Computed values

| crystal | symmetry | theory | remark | result |
|---|---|---|---|---|
| CoIrTe6 | R-3 | r²SCAN | - | interband contribution to ε_2 at 0.5 eV 65; interband contribution to ε_2 at 0.75 eV 39; interband contribution to ε_2 at 1 eV 33; interband contribution to ε_2 at 1.25 eV 33; interband contribution to ε_2 at 1.5 eV 28; interband contribution to ε_2 at 2 eV 29 |
| Cs2Sn2ICl5 | Amm2 | r2SCAN+rVV10 | - | mean atomic volume 36.2 Å³ per atom |
| Ag3PO4 (silver phosphate) | C2/c | HSE06+SOC | - | relaxation-time-normalized electrical conductivity of the undoped crystal along its most conductive axis at 900 K 0.00019 ×10¹⁸ per Ω m s; second-largest principal value of intrinsic σ/τ at 900 K 0.00013 ×10¹⁸ per Ω m s; undoped electrical conductivity over relaxation time along the third principal axis at 900 K 9.1e-05 ×10¹⁸ per Ω m s |
| BaAg2PbCl6 | R3 | r2SCAN+rVV10 shifted to the HSE06 gap | - | optical absorption edge at 1 μm⁻¹ (direct transitions only) 4.35 eV; calculated offset of the absorption onset above the band gap 0.37 eV; optical absorption edge at 10 μm⁻¹ (direct transitions only) 5.09 eV; direct optical absorption coefficient α at λ = 589 nm 0.00 per μm; maximum theoretical PV efficiency for a 0.5-micrometer-thick absorber (direct absorption only) 0.0 % |
| C13H21ClO4 | P-1 | r2SCAN+rVV10 | - | effective electron mass along a direction 9° from [010] 4.9 m0; electron effective mass at 16° from the a axis 16 m0 |
| Zn2GeSiAs4 | I-42m | r²SCAN | without LO-TO splitting | maximum zone-center phonon frequency (no LO-TO splitting) 402 cm^-1 |
| KGaBr3 | P21/m | r2SCAN+rVV10 | - | energy above hull (E_hull) 31 meV per atom; crystal binding energy relative to isolated atoms 3.01 eV/atom; density ρ 3.18 g cm⁻³ |
| Mg2AuZn | P4/mmm | r²SCAN | - | ⟨V_Bader⟩(Mg) 6.0 Å³; ⟨V_Bader⟩(Au) 31.0 Å³; ⟨V_Bader⟩(Zn) 26.7 Å³ |
| BaP4O11 | P21/c | r²SCAN | - | specific isochoric heat capacity c_v at T = 298 K 0.575 J/g·K |
| Na3Sc2TiS6 | C2/m | r²SCAN | - | calculated band gap E_g 0.47 eV |
| SrScHfPt2 | I-4m2 | r²SCAN | - | interband contribution to ε_2 at 0.5 eV 68; interband contribution to ε_2 at 0.75 eV 33; interband contribution to ε_2 at 1 eV 18; interband contribution to ε_2 at 1.25 eV 15; interband contribution to ε_2 at 1.5 eV 16; interband contribution to ε_2 at 2 eV 13 |
| SrCaSn2P2 | P4mm | r2SCAN+rVV10 | - | mean atomic volume 26.8 Å³ per atom |
| Ta3W6Nb2Mo | Immm | GGA-PBEsol | - | formation energy -0.09 eV/atom |
| ThBiSb | P4/nmm | vdW-DF-cx | - | magnetic moment per atom 0.00 μ_B/atom |
| La2Fe2Al | P4/mbm | r²SCAN | - | bare intraband plasma frequency ħω_p 3.51 eV; smallest principal value of unscreened ħω_p 3.18 eV; energy of the lowest-lying plasmon 12.87 eV; negative of the ratio of the real to the imaginary part of the permittivity at 633 nm 0.24; solar absorptance of an opaque sample 38 %; luminous transmittance of a 10 nm thick film 22 % |
| Ge2Sb2S5 | P-3m1 | r2SCAN+SOC | The undoped crystal's own electrons and holes change the coefficient by 10 μV/K or more up to 10²⁰ per cm³ at 300 K, up to 10²⁰ at 600 K and up to 10²¹ at 900 K, and the second set's often at heavier doping and lower temperature too. Those values, of which some even have their sign reversed, hang on the overlap, and on giving electrons and holes the same relaxation time. r2SCAN can close a real gap. HSE06 gives these bands a gap of 0.07 eV | 300 K conductivity-to-relaxation-time ratio (undoped) 9.1 ×10¹⁸ per Ω m s; 600 K conductivity-to-relaxation-time ratio (undoped) 13 ×10¹⁸ per Ω m s; 900 K conductivity-to-relaxation-time ratio (undoped) 17 ×10¹⁸ per Ω m s |